{"compound": "Be2CuScTe4", "space_group": "I-42m", "system": "using the Be2CuGaTe4 cell parameters", "method": "r2SCAN", "electron effective mass m* [m0]": 0.45}
{"compound": "manganese pyrovanadate", "space_group": "P21/c", "method": "r2SCAN+U", "electron effective mass m* [m0]": 8.70}